Computed values

[r2SCAN] W5Mg3Li2N10 (Cmcm): total spin moment per formula unit = 0.00 μB
[r²SCAN+rVV10] PuFeKS3 (P21/m): total spin moment per formula unit = 0.00 μB
[r2SCAN] Zr23FeN12 (Pmm2): total spin moment per formula unit = 0.00 μB
[r²SCAN+SOC] Cr2Pt3 (I4/mmm) (remark: doubtful; another spin order may be lower): total spin moment per formula unit = 5.37 μB
[LDA] PbMn6Ge (P-6m2) (remark: another spin order may be lower): total spin moment per formula unit = 8.74 μB
[PBEsol] TaWCo6 (Pmm2) (remark: another spin order may be lower): total spin moment per formula unit = 2.44 μB
[LDA] Ba2CaRuSe6 (I4/m): total spin moment per formula unit = 0.26 μB
[r2SCAN] AuLiNa (Pnma): total spin moment per formula unit = 0.00 μB
[r2SCAN] Rb2AgRhF6 (Fm-3m): total spin moment per formula unit = 0.00 μB
[r2SCAN] Zr4YN (C2/c): total spin moment per formula unit = 0.00 μB
[r2SCAN] Co2Fe2Ge (R-3m): total spin moment per formula unit = 8.59 μB
[r²SCAN+rVV10] Ga2CoY (Cmmm): total spin moment per formula unit = 0.00 μB
[HSE06] Cu5Fe4 (I4/mmm) (remark: doubtful: it relaxed to a cell whose proportions differ from the given one's by over 8%; another spin order may be lower): total spin moment per formula unit = 12.55 μB
[r2SCAN] Ag6Pd3Mn2 (C2/m) (remark: another spin order may be lower): total spin moment per formula unit = 9.17 μB
[rev-vdW-DF2] BiBaPo2Te (P21/m): total spin moment per formula unit = 0.00 μB
[PBEsol+SOC] Co4NiTa (F-43m) (remark: another spin order may be lower): total spin moment per formula unit = 3.76 μB
[r2SCAN] In2BaSe4 (I422): total spin moment per formula unit = 0.00 μB
[r2SCAN] beta-HgS (F-43m): total spin moment per formula unit = 0.00 μB
[r2SCAN] Sn2Si5O12 (I-42m): total spin moment per formula unit = 0.00 μB
[r2SCAN] MnZrGe (Pnma): total spin moment per formula unit = 0.00 μB
[r2SCAN] WTa2CsS6 (P63/mcm): total spin moment per formula unit = 0.00 μB
[r2SCAN] ThHf2 (P6/mmm): total spin moment per formula unit = 0.00 μB
[r²SCAN+rVV10] Tl2ZnGeSe4 (I-42m): total spin moment per formula unit = 0.00 μB
[r²SCAN+rVV10] In2MnAgSe4 (Fmm2): total spin moment per formula unit = 4.81 μB
[r2SCAN] Rh3Mn2Nb (Cmmm): total spin moment per formula unit = 9.77 μB
[r2SCAN] ErKTe2 (R-3m) (remark: 4f moments left out): total spin moment per formula unit = 0.00 μB
[r²SCAN+rVV10] V2SSe2Te (P3m1) (remark: another spin order may be lower): total spin moment per formula unit = 2.43 μB
[r2SCAN] V2PbCaO6 (I4mm): total spin moment per formula unit = 0.00 μB
[HSE06] tenorite (cupric oxide): total spin moment per formula unit = 0.00 μB
[HSE12] CrRbTeS (Cm) (remark: another spin order may be lower): total spin moment per formula unit = 3.0 μB
[HISS] VTi3Te6 (R-3): total spin moment per formula unit = 5.0 μB
[r²SCAN+rVV10] PbBrCl3 (P21/m): total spin moment per formula unit = 0.00 μB